Task: estimate the DFT (PBEsol) result for Sc3SbTe [Pnma, #62].
Answer: cell volume 467.2 Å³ and number of formula units Z 4

Task: estimate the rVV10 result for TiTaW2 [F-43m, #216].
Answer: cell volume 270.8 Å³ and number of atoms in the cell 16